Computed values

At the PBEsol level, monoclinic Cd3ZnNb4O14 (space group C2) shows a unit cell volume of 553.1 Å³, a number of formula units Z of 2 and a volume per atom of 12.57 Å³.